{"formula": "ZnV2O4(OH)2", "sg": "Pnma, #62", "xc": "DFT-r2SCAN", "volume of the unit cell [Å³]": 411.8, "number of atoms in the cell": 44, "volume per atom [Å³]": 9.360}
{"formula": "Cs3OI", "sg": "Pm-3m, #221", "xc": "DFT-PBEsol", "volume of the unit cell [Å³]": 196.0, "number of atoms in the cell": 5}
{"formula": "CsAtCl6", "sg": "R-3m", "xc": "r2SCAN+rVV10", "cell volume (hexagonal axes) [Å³]": 764.9, "number of formula units Z": 3, "volume per atom [Å³]": 31.87}
{"formula": "Mo2C", "sg": "P-3m1", "xc": "MACE-MPA-0 (machine-learned potential)", "conventional cell volume (3 atoms) [Å³]": 37.09}
{"formula": "PtNi4Al5", "sg": "P4/mmm, #123", "xc": "MACE-MPA-0 (machine-learned potential)", "unit-cell volume [Å³]": 125.1, "number of formula units Z": 1}
{"formula": "PtSnSe", "sg": "Pca21, #29", "xc": "DFT-HSE06", "unit cell volume [Å³]": 248.2, "number of formula units Z": 4, "volume per atom [Å³]": 20.68}
{"formula": "FeSi", "sg": "R-3m, #166", "xc": "PET-OMAD-S (machine-learned potential)", "cell volume V (hexagonal axes, 6 atoms) [Å³]": 61.22}
{"formula": "GeTiO4", "sg": "Pmn21, #31", "xc": "DFT-PBEsol", "cell volume V [Å³]": 118.9, "number of atoms in the cell": 12}
{"formula": "PtVSbS6", "sg": "P-1, #2", "xc": "r2SCAN+rVV10", "cell volume V [Å³]": 368.8, "number of atoms in the cell": 18}
{"formula": "Li2HgO2", "sg": "I4/mmm, #139", "xc": "DFT-r2SCAN", "unit cell volume [Å³]": 139.8, "number of formula units Z": 2}
{"formula": "cubic GaSb", "xc": "DFT-PBEsol", "unit cell volume [Å³]": 228.3, "number of atoms in the cell": 8, "volume per atom [Å³]": 28.54}
{"formula": "In3PSb2", "sg": "Imm2, #44", "xc": "PET-OMAD-S (machine-learned potential)", "volume of the conventional unit cell (12 atoms) [Å³]": 374.1, "volume per atom [Å³]": 31.18}
{"formula": "ordered CdS0.875Se0.125", "sg": "P3m1, #156", "xc": "PW91", "unit-cell volume (16 atoms) [Å³]": 416.6}
{"formula": "V2Cu3Zn", "sg": "P4/mmm, #123", "xc": "PET-OMAD-S (machine-learned potential)", "cell volume (Z = 1) [Å³]": 72.66}
{"formula": "Al3Pt2", "sg": "R-3m", "xc": "EAM (force field)", "remark": "doubtful: it relaxed to a cell whose proportions differ from the given one's by over 8%", "volume of the conventional unit cell (hexagonal axes, Z = 3) [Å³]": 234.1}
{"formula": "stishovite (SiO2)", "sg": "P42/mnm", "xc": "MACE-MPA-0 (machine-learned potential)", "volume of the unit cell [Å³]": 48.73, "number of formula units Z": 2}
{"formula": "EuZnSbF", "sg": "P4/nmm, #129", "xc": "DFT-PBEsol", "cell volume V [Å³]": 162.1, "number of atoms in the cell": 8}
{"formula": "K2CdThS4", "sg": "P2/m, #10", "xc": "r2SCAN+D4", "volume of the unit cell (Z = 1) [Å³]": 210.2}
{"formula": "Lu4BiTa11O36", "sg": "P-1, #2", "xc": "r2SCANh", "unit cell volume (52 atoms) [Å³]": 633.4}
{"formula": "KCuO", "sg": "I4/mmm", "xc": "DFT-HSE06", "cell volume [Å³]": 481.9, "number of formula units Z": 8, "volume per atom [Å³]": 20.08}
{"formula": "SrHg", "sg": "Pm-3m, #221", "xc": "DFT-r2SCAN", "conventional cell volume (Z = 1) [Å³]": 62.53, "volume per atom [Å³]": 31.26}
{"formula": "CaGa2S2Te2", "sg": "C2, #5", "xc": "DFT-r2SCAN", "unit cell volume (Z = 2) [Å³]": 407.7}
{"formula": "VPt4S3Se7", "sg": "Cm, #8", "xc": "r2SCAN+D3(BJ)", "unit cell volume [Å³]": 601.4, "number of atoms in the cell": 30}
{"formula": "SrFe4Si6", "sg": "I-42m, #121", "xc": "DFT-r2SCAN", "cell volume V [Å³]": 318.3, "number of atoms in the cell": 22}